Calculated properties

## Y8CuAl3 in P63mc, (10-11) surface, ending in Y over 2 Al
r²SCAN results
work function: 3.37 eV

## InGaBi2 in No. 122, (110) slab
r2SCAN+rVV10 results
work function: 4.18 eV

## Ni3Ge2 in Pmma, (101) surface, ending in Ge over 2 Ni
r²SCAN results
work function: 4.78 eV

## HfTiPd4Al2 in No. 187, (11-20) slab, 10.6 Å thin film
rev-vdW-DF2 results
work function: 4.65 eV

## V5Au in No. 65, (100) slab, 8.7 Å thin film
WC results
work function: 4.55 eV

## Magnéli phase V5O9 in No. 2, (10-1) slab
r²SCAN results
work function: 4.91 eV

## Ta5W4 in No. 139, (301) slab
r2SCAN+rVV10 results
work function: 4.93 eV

## palladium(II) selenide in No. 84, (111) slab
r2SCAN+rVV10 results
work function: 5.04 eV

## TaW3 in No. 225, (111) slab, terminated by W over W and W
r²SCAN results
work function: 4.29 eV

## Th2CN in No. 166, (10-14) slab
r²SCAN results
work function: 1.69 eV

## MnPd5S in No. 123, (100) slab, terminated by a half-occupied layer of MnPd2 over Pd3S
r²SCAN results
work function: 4.56 eV

## TaNiP in Pnma, (013) surface, no spin
PBEsol results
work function: 4.43 eV